Computed values

1. GaZnAg₄La₂ [R3̄m, #166]: PET-MAD-S 1.6 (machine-learned potential) unit-cell volume (hexagonal axes, Z = 3) 521.4 Å³
2. 2H-WSe2 [P63/mmc]: rVV10 unit cell volume 129.1 Å³, number of formula units Z 2